Calculated properties

formula; space group; theory; result
ordered SnS0.75Se0.25Te; No. 156; rev-vdW-DF2; conventional cell volume (12 atoms) 322.9 Å³
PdNi7; No. 10; DFT-PBEsol; conventional cell volume (Z = 1) 87.88 Å³
Ca2TiO4; No. 139; DFT-HSE06; "conventional cell volume 172.5 Å³; number of atoms in the cell 14"
rocksalt RbCl; No. 225; DFT-HSE06; "conventional cell volume 295.2 Å³; number of formula units Z 4"
Zr3TiO8; C222; DFT-PBE; "conventional cell volume 330.4 Å³; number of formula units Z 2"
ordered Al0.5Ga1.5Sn2O7; No. 1; DFT-PBEsol; "conventional cell volume (22 atoms) 296.1 Å³; volume per atom 13.46 Å³"
Pd8Bi3P; No. 8; DFT-r2SCAN; conventional cell volume (Z = 2) 433.2 Å³
Ti3Pt2NiSi3; No. 44; r²SCAN+rVV10; conventional cell volume (Z = 2) 285.7 Å³
Cu2NBr; No. 115; PBE+D4; conventional cell volume (Z = 1) 64.66 Å³
B4N3P; Amm2; PET-OMat-S (machine-learned potential); conventional cell volume (Z = 2) 118.0 Å³
Ta2Cr; No. 139; MACE-MPA-0 (machine-learned potential); "conventional cell volume (Z = 2) 96.12 Å³; volume per atom 16.02 Å³"
ordered AlSe0.5S0.5; No. 187; PBE+D3(BJ); conventional cell volume (8 atoms) 183.7 Å³